Crystal, Symmetry, Case, Method, Remark, Volume [Å3/atom]
CuAlSeS, Pm, -, PET-OMAD-S (machine-learned potential), -, 23.4
MnCo3, P6_3/mmc, "(0001) biaxial strain, ε = -1%", r2SCAN, doubtful, 11.4
Y7Ge, Cmcm, -, r2SCAN, -, 31.1
Mg2Pd4Cu3, C2/m, -, r2SCAN, -, 14.1